Simulation summary

Within r2SCAN+SOC, In3AlP2 in Ibam is found to have a cell volume V of 571.0 Å³, a number of formula units Z of 4 and a volume per atom of 23.79 Å³.

Within r²SCAN, hexagonal RuScSi is found to have a cell volume V (Z = 3) of 138.1 Å³ and a volume per atom of 15.34 Å³.

Within N12, VMoZrN₃ in No. 44 is found to have a cell volume V of 123.5 Å³ and a number of atoms in the cell of 12.

Within r2SCAN+rVV10, TiS₃ (titanium trisulphide) in No. 11 is found to have a cell volume V (8 atoms) of 148.6 Å³.